Calculated properties

* monoclinic AgScW2O8 (C2/c): r2SCAN phonon free energy F_ph(50 K) 68 meV/atom, phonon free energy F_ph(100 K) 66 meV/atom, phonon free energy F_ph(200 K) 56 meV/atom, phonon free energy F_ph(298 K) 38 meV/atom, phonon free energy F_ph(600 K) -52 meV/atom, phonon free energy F_ph(1000 K) -226 meV/atom
* orthorhombic BiSc2RuO8 (Cmmm): r2SCAN phonon free energy F_ph(50 K) 66 meV/atom, phonon free energy F_ph(100 K) 65 meV/atom, phonon free energy F_ph(200 K) 57 meV/atom, phonon free energy F_ph(298 K) 42 meV/atom, phonon free energy F_ph(600 K) -41 meV/atom, phonon free energy F_ph(1000 K) -207 meV/atom
* rhombohedral Sr3CdPtO6 (R-3c): r2SCAN phonon free energy F_ph(50 K) 52 meV/atom, phonon free energy F_ph(100 K) 50 meV/atom, phonon free energy F_ph(200 K) 38 meV/atom, phonon free energy F_ph(298 K) 17 meV/atom, phonon free energy F_ph(600 K) -86 meV/atom, phonon free energy F_ph(1000 K) -280 meV/atom
* hexagonal V3Sb2S6 (P6_3/mcm): r2SCAN phonon free energy F_ph(50 K) 45 meV/atom, phonon free energy F_ph(100 K) 43 meV/atom, phonon free energy F_ph(200 K) 29 meV/atom, phonon free energy F_ph(298 K) 6 meV/atom, phonon free energy F_ph(600 K) -104 meV/atom, phonon free energy F_ph(1000 K) -309 meV/atom
* tetragonal Bi2Cu2O2SeS (P4mm): r2SCAN phonon free energy F_ph(50 K) 32 meV/atom, phonon free energy F_ph(100 K) 26 meV/atom, phonon free energy F_ph(200 K) 4 meV/atom, phonon free energy F_ph(298 K) -29 meV/atom, phonon free energy F_ph(600 K) -172 meV/atom, phonon free energy F_ph(1000 K) -421 meV/atom
* trigonal LaRhTeO6 (P-31c): r2SCAN phonon free energy F_ph(50 K) 69 meV/atom, phonon free energy F_ph(100 K) 67 meV/atom, phonon free energy F_ph(200 K) 58 meV/atom, phonon free energy F_ph(298 K) 42 meV/atom, phonon free energy F_ph(600 K) -43 meV/atom, phonon free energy F_ph(1000 K) -210 meV/atom
* tetragonal Hf3Si2 (P4/mbm): r2SCAN phonon free energy F_ph(50 K) 38 meV/atom, phonon free energy F_ph(100 K) 35 meV/atom, phonon free energy F_ph(200 K) 19 meV/atom, phonon free energy F_ph(298 K) -8 meV/atom, phonon free energy F_ph(600 K) -130 meV/atom, phonon free energy F_ph(1000 K) -350 meV/atom
* tetragonal Ba2MnZn2As2O2 (I4/mmm): r2SCAN phonon free energy F_ph(50 K) 31 meV/atom, phonon free energy F_ph(100 K) 27 meV/atom, phonon free energy F_ph(200 K) 7 meV/atom, phonon free energy F_ph(298 K) -24 meV/atom, phonon free energy F_ph(600 K) -160 meV/atom, phonon free energy F_ph(1000 K) -400 meV/atom
* ullmannite-type IrSbSe (P213): r2SCAN phonon free energy F_ph(50 K) 32 meV/atom, phonon free energy F_ph(100 K) 29 meV/atom, phonon free energy F_ph(200 K) 11 meV/atom, phonon free energy F_ph(298 K) -17 meV/atom, phonon free energy F_ph(600 K) -146 meV/atom, phonon free energy F_ph(1000 K) -377 meV/atom
* Na2ZrGe2O7 (P-1): r2SCAN phonon free energy F_ph(50 K) 66 meV/atom, phonon free energy F_ph(100 K) 65 meV/atom, phonon free energy F_ph(200 K) 54 meV/atom, phonon free energy F_ph(298 K) 36 meV/atom, phonon free energy F_ph(600 K) -55 meV/atom, phonon free energy F_ph(1000 K) -230 meV/atom
* monoclinic GdCu2O4 (C2/c): r2SCAN phonon free energy F_ph(50 K) 63 meV/atom, phonon free energy F_ph(100 K) 62 meV/atom, phonon free energy F_ph(200 K) 53 meV/atom, phonon free energy F_ph(298 K) 36 meV/atom, phonon free energy F_ph(600 K) -52 meV/atom, phonon free energy F_ph(1000 K) -224 meV/atom
* spinel HgAl2S4: r2SCAN phonon free energy F_ph(50 K) 44 meV/atom, phonon free energy F_ph(100 K) 41 meV/atom, phonon free energy F_ph(200 K) 27 meV/atom, phonon free energy F_ph(298 K) 4 meV/atom, phonon free energy F_ph(600 K) -108 meV/atom, phonon free energy F_ph(1000 K) -315 meV/atom
* orthorhombic TlBF4 (Pnma): r2SCAN phonon free energy F_ph(50 K) 68 meV/atom, phonon free energy F_ph(100 K) 62 meV/atom, phonon free energy F_ph(200 K) 41 meV/atom, phonon free energy F_ph(298 K) 12 meV/atom, phonon free energy F_ph(600 K) -110 meV/atom, phonon free energy F_ph(1000 K) -326 meV/atom
* KAlF4 (P21/m): r2SCAN phonon free energy F_ph(50 K) 58 meV/atom, phonon free energy F_ph(100 K) 56 meV/atom, phonon free energy F_ph(200 K) 45 meV/atom, phonon free energy F_ph(298 K) 26 meV/atom, phonon free energy F_ph(600 K) -69 meV/atom, phonon free energy F_ph(1000 K) -253 meV/atom
* orthorhombic TaF5 (Pnma): r2SCAN+rVV10 phonon free energy F_ph(50 K) 55 meV/atom, phonon free energy F_ph(100 K) 51 meV/atom, phonon free energy F_ph(200 K) 35 meV/atom, phonon free energy F_ph(298 K) 11 meV/atom, phonon free energy F_ph(600 K) -102 meV/atom, phonon free energy F_ph(1000 K) -308 meV/atom
* monoclinic MnNbVO6 (Cm): r2SCAN+U phonon free energy F_ph(50 K) 70 meV/atom, phonon free energy F_ph(100 K) 68 meV/atom, phonon free energy F_ph(200 K) 59 meV/atom, phonon free energy F_ph(298 K) 43 meV/atom, phonon free energy F_ph(600 K) -43 meV/atom, phonon free energy F_ph(1000 K) -212 meV/atom
* trigonal PbRe2O8 (P31m): r2SCAN phonon free energy F_ph(50 K) 68 meV/atom, phonon free energy F_ph(100 K) 63 meV/atom, phonon free energy F_ph(200 K) 46 meV/atom, phonon free energy F_ph(298 K) 21 meV/atom, phonon free energy F_ph(600 K) -92 meV/atom, phonon free energy F_ph(1000 K) -294 meV/atom
* AlTeS3 (P21/c): r2SCAN+rVV10 phonon free energy F_ph(50 K) 41 meV/atom, phonon free energy F_ph(100 K) 37 meV/atom, phonon free energy F_ph(200 K) 19 meV/atom, phonon free energy F_ph(298 K) -9 meV/atom, phonon free energy F_ph(600 K) -134 meV/atom, phonon free energy F_ph(1000 K) -359 meV/atom
* orthorhombic Ca3VN3 (Cmcm): r2SCAN phonon free energy F_ph(50 K) 60 meV/atom, phonon free energy F_ph(100 K) 58 meV/atom, phonon free energy F_ph(200 K) 49 meV/atom, phonon free energy F_ph(298 K) 32 meV/atom, phonon free energy F_ph(600 K) -60 meV/atom, phonon free energy F_ph(1000 K) -237 meV/atom
* monoclinic Ag2Al2TeS3 (C2): r2SCAN phonon free energy F_ph(50 K) 37 meV/atom, phonon free energy F_ph(100 K) 31 meV/atom, phonon free energy F_ph(200 K) 11 meV/atom, phonon free energy F_ph(298 K) -20 meV/atom, phonon free energy F_ph(600 K) -156 meV/atom, phonon free energy F_ph(1000 K) -394 meV/atom
* K2LiAlH6 (R-3m): r2SCAN phonon free energy F_ph(50 K) 123 meV/atom, phonon free energy F_ph(100 K) 121 meV/atom, phonon free energy F_ph(200 K) 115 meV/atom, phonon free energy F_ph(298 K) 103 meV/atom, phonon free energy F_ph(600 K) 41 meV/atom, phonon free energy F_ph(1000 K) -87 meV/atom
* monoclinic Cs2KFe(CN)6 (P2_1/c): r2SCAN phonon free energy F_ph(50 K) 88 meV/atom, phonon free energy F_ph(100 K) 84 meV/atom, phonon free energy F_ph(200 K) 66 meV/atom, phonon free energy F_ph(298 K) 41 meV/atom, phonon free energy F_ph(600 K) -72 meV/atom, phonon free energy F_ph(1000 K) -273 meV/atom
* C8H24Cl4N2Pb (Cmc21): r2SCAN+rVV10 phonon free energy F_ph(50 K) 232 meV/atom, phonon free energy F_ph(100 K) 230 meV/atom, phonon free energy F_ph(200 K) 221 meV/atom, phonon free energy F_ph(298 K) 209 meV/atom, phonon free energy F_ph(600 K) 153 meV/atom, phonon free energy F_ph(1000 K) 44 meV/atom
* tetragonal MgF2 (I4_1/amd): r2SCAN phonon free energy F_ph(50 K) 60 meV/atom, phonon free energy F_ph(100 K) 59 meV/atom, phonon free energy F_ph(200 K) 51 meV/atom, phonon free energy F_ph(298 K) 34 meV/atom, phonon free energy F_ph(600 K) -53 meV/atom, phonon free energy F_ph(1000 K) -225 meV/atom
* ThP2S6 (P42/m): r2SCAN+rVV10 phonon free energy F_ph(50 K) 49 meV/atom, phonon free energy F_ph(100 K) 45 meV/atom, phonon free energy F_ph(200 K) 29 meV/atom, phonon free energy F_ph(298 K) 5 meV/atom, phonon free energy F_ph(600 K) -110 meV/atom, phonon free energy F_ph(1000 K) -319 meV/atom
* YVO3 (P63cm): r2SCAN+U phonon free energy F_ph(50 K) 63 meV/atom, phonon free energy F_ph(100 K) 62 meV/atom, phonon free energy F_ph(200 K) 54 meV/atom, phonon free energy F_ph(298 K) 39 meV/atom, phonon free energy F_ph(600 K) -45 meV/atom, phonon free energy F_ph(1000 K) -212 meV/atom
* monoclinic Ba2AuN2 (C2/c): r2SCAN phonon free energy F_ph(50 K) 40 meV/atom, phonon free energy F_ph(100 K) 33 meV/atom, phonon free energy F_ph(200 K) 7 meV/atom, phonon free energy F_ph(298 K) -29 meV/atom, phonon free energy F_ph(600 K) -179 meV/atom, phonon free energy F_ph(1000 K) -435 meV/atom
* tetragonal GdSF (P4/nmm): r2SCAN phonon free energy F_ph(50 K) 39 meV/atom, phonon free energy F_ph(100 K) 37 meV/atom, phonon free energy F_ph(200 K) 22 meV/atom, phonon free energy F_ph(298 K) -2 meV/atom, phonon free energy F_ph(600 K) -119 meV/atom, phonon free energy F_ph(1000 K) -332 meV/atom
* SiTe (Cmc21): r2SCAN+rVV10 phonon free energy F_ph(50 K) 38 meV/atom, phonon free energy F_ph(100 K) 32 meV/atom, phonon free energy F_ph(200 K) 11 meV/atom, phonon free energy F_ph(298 K) -19 meV/atom, phonon free energy F_ph(600 K) -155 meV/atom, phonon free energy F_ph(1000 K) -392 meV/atom
* tetragonal Sr2FeCrAsO3 (P4/nmm): r2SCAN phonon free energy F_ph(50 K) 49 meV/atom, phonon free energy F_ph(100 K) 46 meV/atom, phonon free energy F_ph(200 K) 34 meV/atom, phonon free energy F_ph(298 K) 12 meV/atom, phonon free energy F_ph(600 K) -95 meV/atom, phonon free energy F_ph(1000 K) -295 meV/atom
* orthorhombic Cu2HgSnSe4 (Pmn2_1): r2SCAN+rVV10 phonon free energy F_ph(50 K) 23 meV/atom, phonon free energy F_ph(100 K) 16 meV/atom, phonon free energy F_ph(200 K) -11 meV/atom, phonon free energy F_ph(298 K) -48 meV/atom, phonon free energy F_ph(600 K) -208 meV/atom, phonon free energy F_ph(1000 K) -480 meV/atom
* triclinic Cs2Al2O(PO4)2 (P-1): r2SCAN phonon free energy F_ph(50 K) 85 meV/atom, phonon free energy F_ph(100 K) 82 meV/atom, phonon free energy F_ph(200 K) 70 meV/atom, phonon free energy F_ph(298 K) 50 meV/atom, phonon free energy F_ph(600 K) -40 meV/atom, phonon free energy F_ph(1000 K) -212 meV/atom